When Cs2AlGaF8 (I4/mmm) is calculated with AK13 (remark: doubtful), the hole conductivity effective mass (directional harmonic mean) is 3.100 m_0. We ran r²SCAN on ZnSiO3 (R-3c) and found that its hole conductivity effective mass (directional harmonic mean) is 2.028 m_0. We ran rev-vdW-DF2 on AlAsSe (P21/m) and found that its hole conductivity effective mass (directional harmonic mean) is 0.668 m_0, its G_H is 11.49 GPa, its Hill Young's modulus E_H is 29.06 GPa and its ν_VRH is 0.265. We ran MS0 on Al5As3Sb2 (R3m) and found that its hole conductivity effective mass (directional harmonic mean) is 0.268 m_0. When In2SnO5 (Cmcm) is calculated with SG4 (remark: doubtful), the hole conductivity effective mass (directional harmonic mean) is 1.170 m_0. When BiSeI (P21/m) ((100) biaxial strain, ε_∥ = +1%, ε_⊥ = 0) is calculated with DFT-LDA, the hole conductivity effective mass (directional harmonic mean) is 2.967 m_0. We ran GLLB-SC on PSF3 (Pmn21) (under 8 GPa) and found that its hole conductivity effective mass (directional harmonic mean) is 1.488 m_0. We ran PBEsol+D3 on Au2Al2SeS3 (P1) and found that its hole conductivity effective mass (directional harmonic mean) is 0.482 m_0. When SnGe3Se3Te (Pm) ((001) biaxial strain, ε_∥ = +2.4%, ε_⊥ = 0) is calculated with r²SCAN, the hole conductivity effective mass (directional harmonic mean) is 0.510 m_0. We ran MS-B86bl on C4H7BrINTe2 (Cc) (under 9 GPa) and found that its hole conductivity effective mass (directional harmonic mean) is 1.485 m_0. We ran GGA-PBEsol on KAsHf2O6 (Amm2) (at 6 GPa) and found that its hole conductivity effective mass (directional harmonic mean) is 1.772 m_0. When Ca2HfO4 (I4/mmm) is calculated with GGA-PBEsol, the hole conductivity effective mass (directional harmonic mean) is 1.361 m_0. We ran WC on Li2SrGeS3Se (Cm) (on the lattice of Li2BaGeS3Se) and found that its hole conductivity effective mass (directional harmonic mean) is 0.883 m_0. We ran r²SCAN+D3(BJ) on C16H11BrO (P21/c) (under 1.5 GPa) and found that its hole conductivity effective mass (directional harmonic mean) is 3.150 m_0. We ran r²SCAN+D4 on C8H8N2O2 (C2/c) (at 4.5 GPa) (remark: doubtful) and found that its hole conductivity effective mass (directional harmonic mean) is 2.208 m_0. We ran r²SCAN+D3(BJ) on Zn3SiS2F6 (P-3m1) (remark: doubtful) and found that its hole conductivity effective mass (directional harmonic mean) is 2.990 m_0. We ran r²SCAN+rVV10 on Zn3Te2O (Cmc21) and found that its hole conductivity effective mass (directional harmonic mean) is 0.542 m_0 and its mixing enthalpy with respect to P63mc ZnO and P63mc ZnTe is 112.8 meV per atom. We ran r²SCAN on Rb3ClBr2 (P-3m1) and found that its hole conductivity effective mass (directional harmonic mean) is 1.987 m_0. We ran GGA-PBEsol on SrMgP2O7 (C2) (remark: doubtful) and found that its hole conductivity effective mass (directional harmonic mean) is 3.219 m_0. When Li5PTe (P4/mmm) is calculated with GGA-PBEsol, the hole conductivity effective mass (directional harmonic mean) is 0.462 m_0, the G_H is 29.77 GPa, the Hill Young's modulus E_H is 69.83 GPa, the elastic stiffness coefficient c11 is 88.95 GPa and the elastic stiffness coefficient c12 is -6.19 GPa. We ran TM on InAlO2 (Cm) and found that its hole conductivity effective mass (directional harmonic mean) is 0.707 m_0. When CsNa4CuO2Se (P4/mmm) is calculated with mBEEF, the hole conductivity effective mass (directional harmonic mean) is 0.720 m_0. When K3Rb3H4Cl2 (C2) is calculated with PBEsol+D3(BJ) (remark: doubtful), the hole conductivity effective mass (directional harmonic mean) is 2.461 m_0. We ran GGA-PBEsol on SrYF5 (P-1) (remark: doubtful) and found that its hole conductivity effective mass (directional harmonic mean) is 1.342 m_0.